DFT results

Calculations on DyIn₃O₆ (Ibca, #73) with r²SCAN yield a unit cell volume (80 atoms) of 1086 Å³.
With GGA-PBEsol, we obtain for In₂AlPAs₂ (Cm, #8) a cell volume (Z = 2) of 303.6 Å³.
Calculations on WMo₂ReSe₈ (Pmm2, #25) with rev-vdW-DF2 yield a conventional cell volume (12 atoms) of 245.1 Å³ and a volume per atom of 20.43 Å³.
With GGA-PBEsol, we obtain for CoNiCu₄ (R3̄m, #166) a cell volume (hexagonal axes, Z = 3) of 237.1 Å³.